First-principles data

At the hybrid DFT (HSE06) level, Y2S3 (R-3m) shows a computed band gap of 3.13 eV. As measured, Y2S3 (monoclinic, P21/m) has a band gap of 2.58 eV.
At the DFT (r2SCAN) level, Gd2CoOsB4 (P21/m) shows a computed band gap of 0.00 eV.
According to hybrid DFT (HSE06), chalcopyrite CuGaTe2 has a computed band gap of 1.39 eV. Experimentally, it has a band gap of 1.2 eV (chalcopyrite, 300 K).
According to hybrid DFT (HSE06), Ca3Al2O6 (P1) has a computed band gap of 5.13 eV.